Task: estimate the r²SCAN+U result for trigonal AgZnFeF₆ [P3̄1c].
Answer: maximum integrated spin magnetization within an atomic sphere 4.08 μ_B

Task: estimate the r²SCAN+U result for cubic K₂ScPuO₆ [Fm3̄m].
Answer: maximum integrated spin magnetization within an atomic sphere 1.24 μ_B